compound; space group; system; method; remark; result
rhombohedral cesium dichloroiodide (12-32) deposited on cubic indium phosphide (110); -; -; r2SCAN+rVV10; -; "interface separation energy 0.343 J/m2; shortest nearest-neighbour distance across the interface 2.08 angstrom; interfacial dipole -0.388 eV"
HfVBr6; P-31m; -; HISS; -; theoretical E_gap 3.59 eV
(1 1 1)-oriented Mo2Hf2KRbCs2N8 surface; P21; -; r²SCAN; may be polar; surface energy γ 1.10 J/m2
Ag2SnSbSe4; I4/mmm; -; r2SCAN+rVV10; -; "plasma energy 3.84 eV; rms Fermi velocity ⟨v_F²⟩^(1/2) 5.79 ×10⁵ m/s; ρ·λ 19.9 ×10⁻¹⁶ Ω m²; minimum plasma frequency 3.75 eV; max. plasma freq. 3.88 eV; ρ × λ (best axis) 19.5 ×10⁻¹⁶ Ω m²"
manganese tetraboride; Pnnm; dilute Al solute; r²SCAN; "it replaces Mn; with a chemical potential of -1.18 eV for the replaced atom"; dissolution energy from the elemental solute 1.94 eV
C15 NbCo2; Fd-3m; -; r²SCAN; -; "reflectance at 450 nm 57 %; reflectance at 550 nm 56 %; reflectance at 633 nm 60 %; reflectance at 650 nm 59 %"
AlCoSc; Cmcm; -; r²SCAN; -; magnetization M 0.00 μB/atom
Cd2CaRb2Te4; C2/m; -; r2SCAN+SOC; doubtful: it includes the strain energy of another functional's geometry; formation energy from the elements -1.14 eV/atom
In2Se2S; R-3m; -; r²SCAN; -; ion-clamped dielectric constant (r²SCAN) 8.83
Sn3ZrTe8; P2/m; -; rev-vdW-DF2; -; density of electronic states g(E) within roughly 0.4 eV on either side of the Fermi level 0.736 states/eV per atom
AuBr2; P-1; -; r2SCAN+rVV10; -; "energy above the hull (EAH) 2 meV/atom; energy of cohesion 2.41 eV/atom; ρ 6.99 g cm⁻³; E_form (SOC) -0.141 eV/atom"
Tb2BaS4; Pnma; Zr incorporated on the Tb sublattice, 4c site at fractional coordinates (0.08, 0.25, 0.9), growth optimized for forming this defect; r2SCAN+rVV10 with HSE06 band edges; further charges may be stable; ΔHf (EF = E_VBM + Eg/2) -0.65 eV
K2[B(OH)3](C2O4); Pnma; -; r2SCAN+rVV10; -; formation energy from the elements -1.68 eV/atom
C12H8Br2HgN4; P-1; -; r2SCAN+rVV10; -; theoretical min. direct gap (incl. SOC) 3.32 eV
MoTl2O2F4; Ama2; -; r2SCAN shifted to the HSE06 gap; -; "real part of the refractive index for E ∥ a at 589 nm 2.13; refractive index for 589 nm light polarised parallel to the b-axis 1.89; refractive index n in the crystallographic c direction at λ = 589 nm 1.99"
Tm2CaS4; Pnma; for T = 600 K; r²SCAN; -; "50% thermal conductivity accumulation frequency 42 cm-1; 90% thermal conductivity accumulation frequency 115 cm-1"
ordered Sc0.8In0.2N; I4/mmm; -; r²SCAN; -; formation energy from the elements -1.41 eV/atom
NiLa3; Pnma; -; HSE06+D3; -; magnetization M 0.00 μB/atom
amorphous As30Ge30Te28Se12; -; -; r2SCAN+rVV10; a learned potential made the glass; "specific heat capacity in the harmonic approximation at 500 K 0.274 J/g·K; specific heat capacity in the harmonic approximation at 600 K 0.276 J/g·K"
Ga2NiRuCa; I-4m2; -; MACE-MPA-0 (machine-learned potential); -; volume per atom 18.2 Å³/atom
Pd2Ta3; I4/mmm; -1% (001) biaxial strain; HSE06; -; theoretical E_gap 0.00 eV
Al7CuLa2; P-4m2; -; r²SCAN; -; "main component Vzz of the EFG tensor at La 3.91 ×10²¹ V/m²; electric field gradient asymmetry η at the lanthanum nucleus 0.64; magnitude of CQ(La) 19.5 MHz; maximum lanthanum nuclear quadrupole resonance (NQR) frequency 3.99 MHz; main component Vzz of the EFG tensor at Cu -2.80 ×10²¹ V/m²; electric field gradient asymmetry η at the copper nucleus 0.00"
RhZr4; I4/m; -; r²SCAN; -; Fermi-level density of states 1.03 per eV per atom
IrCo2TiSi5; P3m1; -; optB88-vdW; -; density of electronic states g(E) within roughly 0.2 eV on either side of the Fermi level 0.558 states/eV per atom
(1 0 0)-oriented MnScAsO surface; P4/nmm; outermost layer MnScAsO, subsurface MnScAsO; r²SCAN; -; "Δz of surface Sc (positive away from the slab center) -0.43 angstrom; Δz of surface Mn (positive away from the slab center) 0.28 angstrom; Δz of surface As (positive away from the slab center) 0.21 angstrom; Δz of surface O (positive away from the slab center) -0.24 angstrom"
OsYbB2; Pnma; -; r²SCAN; -; theoretical electronic band gap Eg with SOC included 0.00 eV
BiCuLi2S4; Pc; -; rSCAN; doubtful: it includes the strain energy of another functional's geometry; formation energy from the elements -0.68 eV/atom
SnInAg6; Cmme; superlattice with 2/2 periodicity; r²SCAN; -; "ρ 9.812 g cm⁻³; mean nearest-neighbour (NN) spacing 2.960 angstrom; a 5.973 angstrom; b-axis lattice constant 8.366 angstrom; c 11.93 angstrom; average bond length from In to its 12 closest atoms 2.967 angstrom"
gallium(III) arsenide; -; Ar hopping between interstitial positions, net charge 0; RPA+ on HSE06's orbitals; -; migration energy for three-dimensional diffusion 1.05 eV
AlIn3Ba; I4mm; -; r²SCAN; -; maximum ρλ over the transport axes 60.8 ×10⁻¹⁶ Ω m²
hexagonal Zr5Al3C(10-10) deposited on cubic SrTl(110); -; -; r2SCAN+rVV10; -; "interface separation energy 1.80 J/m2; shortest nearest-neighbour distance across the interface 2.81 angstrom; Φ(Zr5Al3C) − Φ(SrTl) 1.39 eV"
Eu4Na5Si4O16F; I-4; -; r²SCAN; -; "shear modulus 46.1 GPa; E-modulus 120 GPa; Poisson ratio 0.31; ρ 4.88 g cm⁻³; bulk modulus B 103 GPa; universal elastic anisotropy (AU) 0.13"